[r2SCAN] Cu2HgSnSe2S2 (Fmm2): unit cell volume = 735.2 Å³, number of atoms in the cell = 32
[optB88-vdW] half-Heusler LuPtBi: unit cell volume = 296.5 Å³, number of formula units Z = 4